{"compound": "MoW₄NbC₆", "space_group": "P6̄m2", "system": "neutral tungsten-site vacancy (site 2 of 2), simulation box of 48 atoms", "method": "DFT-PBEsol", "average DOS within approximately ±0.4 eV of the Fermi level [states/eV per atom]": 0.288}
{"compound": "AlZnPd₄Zr₂", "space_group": "P3̄m1", "system": "neutral aluminum-site vacancy, simulation box of 72 atoms", "method": "DFT-r2SCAN", "average DOS within approximately ±0.4 eV of the Fermi level [states/eV per atom]": 0.549}
{"compound": "Al₂Ga₂N₃As", "space_group": "Pm", "method": "DFT (LDA)", "average DOS within approximately ±0.4 eV of the Fermi level [states/eV per atom]": 0.035}
{"compound": "Y₆SiS₅", "space_group": "C2/m", "method": "TM", "average DOS within approximately ±0.4 eV of the Fermi level [states/eV per atom]": 0.381}
{"compound": "orthorhombic WP₂", "system": "substitutional zinc on the tungsten site, 1 of 12 replaced", "method": "N12", "average DOS within approximately ±0.4 eV of the Fermi level [states/eV per atom]": 0.240}
{"compound": "In7NSb6", "space_group": "R3m", "method": "optB88-vdW", "average DOS within approximately ±0.4 eV of the Fermi level [states/eV per atom]": 0.151}
{"compound": "CoLaGe", "space_group": "P4/nmm", "system": "magnetic moments reversed on every other (100) plane", "method": "DFT-HSE06", "average DOS within approximately ±0.4 eV of the Fermi level [states/eV per atom]": 0.480, "largest local magnetic moment (spin contribution) [μ_B]": 1.752}
{"compound": "Co₂TaP₂", "space_group": "P3̄m1", "system": "substitutional chlorine on the phosphorus site, 1 of 12 replaced", "method": "DFT-PBEsol", "average DOS within approximately ±0.4 eV of the Fermi level [states/eV per atom]": 0.600}
{"compound": "famatinite-type Cu₃AsSe₄", "method": "DFT-r2SCAN", "remark": "doubtful: the average over energy may be far from the value at the Fermi level itself, and can even change the other way", "average DOS within approximately ±0.4 eV of the Fermi level [states/eV per atom]": 0.339}
{"compound": "Ir₆PdPtSi₄", "space_group": "Pm", "method": "BEEF-vdW", "average DOS within approximately ±0.4 eV of the Fermi level [states/eV per atom]": 0.509}
{"compound": "Al₂Ag₃Ni₃", "space_group": "Pmm2", "method": "DFT-HSE06", "average DOS within approximately ±0.4 eV of the Fermi level [states/eV per atom]": 0.352}
{"compound": "Nb₂TiC₂", "space_group": "C2/c", "system": "substitutional silicon on the carbon site, 1 of 12 replaced", "method": "r2SCAN+SOC", "average DOS within approximately ±0.4 eV of the Fermi level [states/eV per atom]": 0.518}